Calculations on the K(i) defect in 4H-CSi (P6_3mc) with r²SCAN with HSE06 band edges (remark: further charges may be stable) yield a photoluminescence peak energy for radiative recombination of a valence-band hole with the defect in charge state 0 of 1.53 eV.